Calculated properties

- ZrOTe in P4/nmm, No. 129: DFT (PBEsol) lowest optical phonon frequency at Γ (imaginary shown as negative) 71.59 1/cm, linear CTE α_avg (300 K) 11.52 ppm/K, thermodynamic Grüneisen parameter γth at 300 K 0.596, Cp at 300 K 65.40 J/(mol K), S(298.15 K) 85.95 J/(mol K)
- intermetallic La3Ag9Zn2 in Immm, No. 71: r2SCAN meta-GGA E above hull 49 meV per atom, cohesive energy Ec 3.12 eV per atom, DOS at the Fermi level 0.54 per eV per atom, bare electronic specific heat coefficient γ 17.9 mJ/(mol K²), density 8.32 g/cm³
- PdAgO2 (palladium silver oxide) in Pmmm, No. 47, -2% biaxial strain in the (001) plane: PBEsol+DMFT γ 5.544 mJ/(mol K²)
- intermetallic IrNi5 in P-62m, No. 189, +0.75% biaxial strain in the (0001) plane: PBEsol+DMFT γ 53.202 mJ/(mol K²)